Calculations on Zr2PdPtGe2 (Pmc2_1, #26) with GGA-PBEsol yield a unit cell volume (Z = 2) of 201.0 Å³.
Calculations on IrSbS (Pca21) with r2SCAN+rVV10 yield a volume of the conventional unit cell of 221.9 Å³, a number of atoms in the cell of 12 and a volume per atom of 18.49 Å³.
Calculations on ScInSe2 (Cm) with r2SCAN meta-GGA yield a volume of the conventional unit cell of 204.5 Å³, a number of formula units Z of 2 and a volume per atom of 25.57 Å³.
With GGA-PBE, we obtain for EuSiF6 (R-3, #148) a conventional cell volume (hexagonal axes, 24 atoms) of 407.8 Å³.
With MS-B86bl, we obtain for YNi2Al (P6_3/mmc, #194) a cell volume V (8 atoms) of 132.7 Å³ and a volume per atom of 16.59 Å³.
With r2SCAN meta-GGA, we obtain for Mg3PdAl3SnGe (P-6, #174) a volume of the unit cell of 168.3 Å³ and a number of atoms in the cell of 9.
Calculations on NbWS2Se2 (P3m1, #156) with GFN1-xTB (tight binding) yield a conventional cell volume of 105.5 Å³, a number of formula units Z of 1 and a volume per atom of 17.58 Å³.
With r2SCAN meta-GGA, we obtain for Cs2SiS3 (C2/m, #12) a unit cell volume (24 atoms) of 810.0 Å³ and a volume per atom of 33.75 Å³.